We ran r2SCAN+U shifted to the HSE06 gap on tetragonal spinel Cr₂NiO₄ and found that its real part of the refractive index at 589 nm with the electric field perpendicular to c is 2.22 and its nc(589 nm) is 2.20.

When CsO₈S₂V (R3̄) is calculated with r2SCAN+U shifted to the HSE06 gap, the real part of the refractive index at 589 nm with the electric field perpendicular to c is 1.67 and the nc(589 nm) is 1.66.